- Mg3AgIn12 in P4/mmm, neutral vacant magnesium site (Va_{Mg}) (site 1 of 2), 32-atom cell, μi = μi(pure element): DFT (r2SCAN) E_f 0.35 eV
- NaY2AgSe4 in P2/m, neutral Ag-on-Se antisite (next to 1 Ag, 2 Na and 3 Y), 32-atom cell, from the pure elements: DFT (r2SCAN) E_f 4.73 eV
- WMoGe4 in Cmmm, neutral vacant tungsten site (Va_{W}), 36-atom cell, μi = μi(pure element): PET-OMat-S (machine-learned potential) E_f 1.74 eV
- ScCu8Sn3 in P3m1, neutral vacant tin site (Va_{Sn}) (next to 12 Cu and 4 Sn), 36-atom cell, μi = μi(pure element): PET-MAD-S 1.6 (machine-learned potential) E_f -0.09 eV
- Ti5Al2C3 in R-3m, neutral vacant aluminum site (Va_{Al}), Al-rich chemical potentials: DFT (r2SCAN) E_f 2.93 eV
- Sn4Bi2P in R-3m, neutral vacant tin site (Va_{Sn}) (3-fold site), 28-atom cell, μi = μi(pure element): DFT (r2SCAN) (remark: doubtful) E_f 0.54 eV
- Hf2CSb in P6_3/mmc, neutral vacant carbon site (Va_{C}), 32-atom cell, μi = μi(pure element): DFT (r2SCAN) E_f 3.26 eV
- SrCu2Sn2 in C2/m, neutral Sn vacancy, Sn-rich: DFT (r2SCAN) E_f 1.92 eV